r2SCAN+rVV10 gives Pb5Po2Te2 (P4/nmm) a cell volume V of 628.7 Å³ and a number of formula units Z of 2.

MACE-MPA-0 (machine-learned potential) gives CdZnS2 (Cm, monoclinic) a cell volume V of 368.2 Å³ and a number of atoms in the cell of 16.

WC predicts that BaPdS2 (Cmcm, orthorhombic) has a cell volume V (Z = 4) of 401.1 Å³ and a volume per atom of 25.07 Å³.

PBEsol gives SiWO5 (Pm, monoclinic) a cell volume V (Z = 1) of 94.48 Å³ and a volume per atom of 13.50 Å³.

r2SCAN+rVV10 predicts that IrO2 (iridium oxide) (Pa-3, cubic) has a cell volume V (Z = 4) of 117.1 Å³.

HSE06 predicts that Cd3Zn2Se3STe (Cm, monoclinic) has a cell volume V of 536.9 Å³ and a number of atoms in the cell of 20.

revPBE+D3 predicts that beryllonite (sodium beryllium phosphate) (P21/c, monoclinic) has a cell volume V of 899.6 Å³ and a number of formula units Z of 12.

r2SCAN0 predicts that K2LiAlF6 (P-3m1, trigonal) has a cell volume V of 359.7 Å³, a number of atoms in the cell of 30 and a volume per atom of 11.99 Å³.

PET-OMat-S (machine-learned potential) gives WAlN2 (P3m1) a cell volume V (Z = 1) of 44.92 Å³.

OFR2 predicts that Zr2Si (dizirconium silicide) (P-62m, hexagonal) has a cell volume V (Z = 3) of 175.5 Å³ and a volume per atom of 19.50 Å³.

r2SCAN gives NaThCoH6 (F-43m, cubic) a cell volume V of 339.5 Å³ and a number of formula units Z of 4.

MACE-MPA-0 (machine-learned potential) gives TaGe (F-43m, cubic) a cell volume V of 193.6 Å³, a number of atoms in the cell of 8 and a volume per atom of 24.20 Å³.

SevenNet-0 (machine-learned potential) predicts that α-gallium arsenate has a cell volume V of 262.9 Å³ and a number of atoms in the cell of 18.

r2SCAN gives TaRuAs (F-43m, cubic) a cell volume V (Z = 4) of 209.6 Å³.

r2SCAN gives Y2AuSi2 (P4/mbm, tetragonal) a cell volume V (Z = 2) of 203.3 Å³.

r2SCAN gives V5FeNi2 (P-4m2) a cell volume V of 98.08 Å³, a number of atoms in the cell of 8 and a volume per atom of 12.26 Å³.